At the DFT (r2SCAN) level, GaPt (Pm-3m) (on the lattice of PtAl) shows a density of states within about 0.2 eV of the Fermi level of 0.351 states/eV per atom and a mean Fermi velocity of 8.839 10⁵ m/s.

At the DFT (r2SCAN) level, Zr5BSb3 (P63/mcm) shows a states at the Fermi level of 0.31 per eV per atom.

According to DFT (PBEsol), Al2Sc2YN5 (Cm) has a mean electronic relative permittivity of 8.884 and a long-wavelength refractive index (mean over directions) of 2.981.

According to r2SCAN+U+rVV10, WCoTeO6 (P21212) has a field gradient Vzz (Co) of -6.10 ×10²¹ V/m², a field gradient's asymmetry (Co) of 0.37, a quadrupole coupling size (Co) of 62.0 MHz, a highest NQR line (Co) of 13.1 MHz, a field gradient Vzz (W) of -21.3 ×10²¹ V/m² and a field gradient's asymmetry (W) of 0.78.

At the DFT (PBEsol) level, Li2Ba2ZrS5 (C2/m) shows a volume of 22.5 Å³ per atom.

At the DFT (r2SCAN) level, PtRuLa3 (Pnma) shows an energy of formation of -0.69 eV per atom.

At the HSE06+D3 level, BiHBr2 (P63/mmc) (on the lattice of YHBr2) shows a computed smallest direct gap of 1.433 eV.

According to PET-OMat-S (machine-learned potential), gamma′-Co3Ti (+1.2% biaxial strain in the (110) plane) has a lowest optical phonon at the zone centre (negative if imaginary) of 173.2 cm⁻¹.

According to r2SCAN shifted to the HSE06 gap, Cu2BaGeS4 (P3121) has a refractive index at long wavelengths of 2.52, an electronic permittivity of 6.35, a refractive index at 589 nm of 2.74, a birefringence at long wavelengths of 0.007, a birefringence at 589 nm of 0.030 and an onset of direct absorption at 1 per μm of 2.43 eV.

According to DFT (r2SCAN), Ga5Pd3Sr (Cmcm) has an interband ε2 (0.5 eV) of 74, an interband ε2 (0.75 eV) of 66, an interband ε2 (1 eV) of 40, an interband ε2 (1.25 eV) of 30, an interband ε2 (1.5 eV) of 24 and an interband ε2 (2 eV) of 14.

According to r2SCAN with HSE06 band edges, calcium-site lithium in titanite-type CaGe2O5 (C2/c) (in the growth that favours it most) (remark: further charges may be stable) has a formation energy with Fermi level in mid gap of 0.77 eV.

At the r2SCAN with hybrid band edges level, amorphous P0.9Al0.1O2.4 on GaN (remark: a learned potential made the glass) shows a hole barrier of 1.032 eV.

At the r2SCAN+rVV10 level, PdBaAs (P-6m2) shows an elastic constant (C11) of 121 GPa, an elastic constant (C12) of 73.5 GPa, an elastic constant (C13) of 36.5 GPa, an elastic constant (C33) of 96.3 GPa and an elastic constant (C44) of 26.7 GPa.

At the DFT (r2SCAN) level, IrLaCa3 (C2/m) shows a mean Bader charge (Ca) of 0.99 e, a mean Bader charge (La) of 0.13 e and a mean Bader charge (Ir) of -3.10 e.

At the r2SCAN+U level, AcCo3K2F12 (R-3) shows a states at Fermi level with spin-orbit coupling of 0.30 per eV per atom.

At the r2SCAN+rVV10 level, Ba3SbBO3 (P63/mmc) shows a volume of 24.4 Å³ per atom.

At the hybrid DFT (HSE06) level, S on O's site in bixbyite In2O3 (Ia-3) shows a metastable transition level above valence band (+2/+1) of 2.07 eV, a metastable transition level below conduction band (+2/+1) of 0.53 eV, a metastable transition level above valence band (+1/0) of 1.00 eV and a metastable transition level below conduction band (+1/0) of 1.60 eV.

According to r2SCAN+U, BaCr2(P2O7)2 (P-1) has an elastic constant (C24) of 1.3 GPa, an elastic constant (C25) of 1.8 GPa, an elastic constant (C26) of -23.7 GPa, an elastic constant (C34) of 1.2 GPa, an elastic constant (C35) of 2.4 GPa and an elastic constant (C36) of -5.2 GPa.

At the r2SCAN+rVV10 level, GaCu4Te5 (R3m) shows an elastic constant (C11) of 82.7 GPa, an elastic constant (C12) of 55.6 GPa, an elastic constant (C13) of 46.5 GPa, an elastic constant (C33) of 88.0 GPa, an elastic constant (C44) of 8.9 GPa and an elastic constant (C14) of -5.1 GPa.

At the DFT (r2SCAN) level, ScNiGe2 (Immm) shows a bulk modulus of 119 GPa.

At the DFT (r2SCAN) level, CsCaCO3F (P-62m) (at 300 K) shows a median speed (heat carriers) of 2.4 km/s.

At the DFT (r2SCAN) level, Al10MgO16 (R3m) (at 600 K) shows a median free path (heat carriers) of 38 nm, a median speed (heat carriers) of 5.7 km/s and a median lifetime (heat carriers) of 5.3 ps.

At the r2SCAN+rVV10 level, C10H16Br6In2P2 (Pm) shows an elastic constant (C46) of 0.3 GPa.

According to PBEsol+SOC, Al2RhTi (P4mm) (on the lattice of TiAgAl2) has a computed band gap of 0.00 eV.

At the hybrid DFT (HSE06) level, Cs3HClF (P21/m) shows a computed least direct gap of 4.35 eV and a computed band gap with spin-orbit coupling of 4.27 eV.

At the DFT (r2SCAN) level, Ta4GeC2Sb (P-6m2) shows a volume of 14.9 Å³ per atom.

According to r2SCANh, Ti7Pb16GeO32 (Cm) has a computed band gap with spin-orbit coupling of 3.43 eV, a density of 7.07 g/cm³ and an energy above competing phases of 102 meV/atom.

At the DFT (r2SCAN) level, In2ZnNi2 (P-3m1) shows a states at the Fermi level per eV per atom of its element (Ni 3d) of 0.46, a states at the Fermi level per eV per atom of its element (Zn 3d) of 0.012, a states at the Fermi level per eV per atom of its element (In 5s) of 0.048 and a states at the Fermi level per eV per atom of its element (In 5p) of 0.30.

At the r2SCAN shifted to the HSE06 gap level, potassium fluoroselenite (P21/m) shows a refractive index at long wavelengths of 1.63, an electronic permittivity of 2.66, a refractive index at 589 nm of 1.66, a birefringence at long wavelengths of 0.169, a birefringence at 589 nm of 0.182 and a Abbe number of 35.

According to AM05, VTi2ZrC4 (C2/m) (-3.6% biaxial strain in the (001) plane, other dimensions held) (remark: doubtful: the average over energy may be far from the value at the Fermi level itself, and can even change the other way) has a density of states within about 0.2 eV of the Fermi level of 0.280 states/eV per atom.

At the DFT-LDA level, In5Rh6Ta (Cmmm) shows a bulk modulus of 198 GPa.

According to r2SCAN+rVV10, a neutral rhodium-on-titanium antisite in Al16Rh7Ti6 (Fm-3m) (29-atom cell) has a density of states within about 0.4 eV of the Fermi level of 0.437 states/eV per atom.